crystal	space group	case	theory	remark	300 K emission peak width (FWHM) for capture of a VBM hole by the 0 charge state [eV]
barium gallium niobium oxide (Ba2GaNbO6)	Fm-3m	substitutional Si on the Ga site (Si_Ga)	r2SCAN with HSE06 band edges	further charges may be stable	0.63